Compound; Space group; Functional; Result; experimental value
AcIn₃; P6₃/mmc; r2SCAN meta-GGA; "density 8.12 g/cm³; cohesive energy 3.24 eV/atom; states at Fermi level 0.30 per eV per atom"; -
BaO₃Sb; Fm3̄m; r2SCAN meta-GGA; "density 6.68 g/cm³; energy above competing phases 70 meV/atom; cohesive energy 4.82 eV/atom"; -
BBeNi₂W₂; Pmn2₁; r2SCAN meta-GGA; "density 13.22 g/cm³; energy above competing phases 64 meV/atom; cohesive energy 6.16 eV/atom; states at Fermi level 0.46 per eV per atom"; -
C₄MoSc₃; Immm; r2SCAN meta-GGA; "density 4.85 g/cm³; cohesive energy 6.51 eV/atom; states at Fermi level 0.36 per eV per atom"; -
gadolinium oxyhydroxide (GdO(OH)); Pmn2₁; r²SCAN+rVV10; "density 6.56 g/cm³; energy above competing phases 62 meV/atom; cohesive energy 5.85 eV/atom"; -
HfRb₂Se₃; R3̄; r²SCAN+rVV10; "density 5.38 g/cm³; energy above competing phases 41 meV/atom; cohesive energy 4.27 eV/atom"; -
CdNaPb; P4/nmm; DFT (PBE); "density 6.56 g/cm³; energy above competing phases 25 meV/atom; cohesive energy 1.70 eV/atom; states at Fermi level 0.34 per eV per atom"; -
manganese orthotellurate (Mn₃TeO₆); R3̄; r²SCAN+U; density 5.28 g/cm³; density = 5.31 g/cm³ (Mg3TeO6 type, X-ray density)
Ag₃LiTe₂; P1̄; r²SCAN+rVV10; "density 7.27 g/cm³; energy above competing phases 22 meV/atom; cohesive energy 3.02 eV/atom"; -
AsCaGeRu₂; I4mm; r²SCAN+rVV10; "density 7.28 g/cm³; energy above competing phases -15 meV/atom; cohesive energy 5.21 eV/atom; states at Fermi level 0.53 per eV per atom"; -
RbPdF3; Pm-3m; r2SCAN meta-GGA; "density 5.20 g/cm³; energy above competing phases -36 meV/atom; cohesive energy 3.64 eV/atom"; density = 5.16 g/cm³ (cubic perovskite, single crystal, pycnometry)
ordered K₀.₂₅Na₀.₇₅S; Pmm2; r2SCAN meta-GGA; "density 1.99 g/cm³; energy above competing phases 30 meV/atom; cohesive energy 3.00 eV/atom"; -